We ran r²SCAN with HSE06 band edges on antisite calcium on the platinum sublattice (Ca_{Pt}) in Ca2PtSnO6 (P21/c) (remark: further charges may be stable) and found that its number of unpaired electrons in the -1 charge state is 1 and its number of unpaired electrons in the -2 charge state is 0.00. We ran r²SCAN shifted to the HSE06 gap on Al4Pu4O11 (Pm) and found that its static index of refraction (electronic only) is 2.73, its optical dielectric constant is 7.44, its RI at 589 nm is 1.40, its birefringence Δn at long wavelengths is 0.162, its birefringence at 589 nm is 1.089 and its absorption threshold for vertical transitions at α = 1 μm⁻¹ is 1.25 eV. When holes in ZrP2O7 (Pa-3) is calculated with HSE06+SOC (remark: The holes are so heavy that they may hop rather than move in bands, which the calculation assumes), the absolute Seebeck coefficient S(T = 900 K) at doping level N = 1e+18 cm⁻³ is 859 μV/K, the absolute Seebeck coefficient S(T = 900 K) at doping level N = 1e+19 cm⁻³ is 660 μV/K, the absolute Seebeck coefficient S(T = 900 K) at doping level N = 1e+20 cm⁻³ is 462 μV/K and the absolute Seebeck coefficient S(T = 900 K) at doping level N = 1e+21 cm⁻³ is 265 μV/K. We ran r²SCAN+rVV10 on La6As2PSe3 (C2/m) and found that its La 5d electron count per atom (filled states) is 2.0, its La 4f electron count per atom (filled states) is 0.2, its occupied La 4f band center relative to the Fermi level is -2.38 eV, its As 4s electron count per atom (filled states) is 1.4, its occupied As 4s band center relative to the Fermi level is -10.56 eV and its As 4p electron count per atom (filled states) is 3.7. We ran HSE06 on Y2CuO2 (I4/mmm) (on the lattice of Y2AuO2) and found that its lowest ω_opt(Γ) (< 0 if imaginary) is 68.09 cm^-1. When AgTe5 (Cmcm) is calculated with optB86b-vdW, the interlayer sliding barrier is 8.21 meV/Å². When KBaSbS4 (P21/m) is calculated with r²SCAN+rVV10, the ΔE_hull is 19 meV per atom, the cohesion energy is 3.84 eV/atom, the crystallographic density D_x is 3.38 g cm⁻³ and the SOC-corrected formation energy is -1.228 eV/atom. We ran r2SCAN on double perovskite Ca2MgWO6 and found that its optical dielectric constant is 4.08, its ionic dielectric constant ε_ion is 15.1, its n is 2.02, its optical birefringence is 0.028, its below-gap reflectance is 0.114 and its electronic polarizability is 14.0 Å³ per formula unit. We ran BEEF-vdW on CrN (I4/mmm) and found that its S-wave velocity of the polycrystalline material is 5.006 km s⁻¹ and its elastic Debye temperature θ_D is 795.4 K. When La2SiO4Te (Pbcm) is calculated with r2SCAN, the energy separation ΔE to the next valence band is 0.00 eV. When NdIr2Si2 (P4/nmm) is calculated with r2SCAN, the reflectance at 450 nm is 43 %, the reflectance at 550 nm is 51 %, the reflectance at 633 nm is 52 % and the reflectance at 650 nm is 54 %. When amorphous silicon potassium phosphorus oxide (K/(Si+K+P) = 0.3, P/(Si+K+P) = 0.16) is calculated with r²SCAN+rVV10 (remark: a learned potential made the glass), the constant-volume specific heat (harmonic approximation, 500 K) is 0.916 J/g·K and the constant-volume specific heat (harmonic approximation, 600 K) is 0.968 J/g·K. When Ba2MgZn3Si4 (P-4m2) is calculated with WC, the D(E) averaged from about 0.4 eV below to about 0.4 eV above E_F is 0.251 states/eV per atom. When Mn2(PO4)3 (R-3) is calculated with r²SCAN+U, the density of states at the Fermi energy is 0.43 per eV per atom. When Ca3Pt3Ga8 (C2/m) is calculated with r2SCAN, the V/N is 18.4 Å^3/atom. When Si2(CN2)N2 (Aea2) is calculated with r2SCAN (remark: signs depend on the cell's orientation), the electro-optic coefficient r33 is 0.50 pm/V, the electro-optic coefficient r42 is 0.41 pm/V, the electro-optic coefficient r23 is -0.25 pm/V, the electro-optic coefficient r51 is -0.21 pm/V and the electro-optic coefficient r13 is -0.08 pm/V.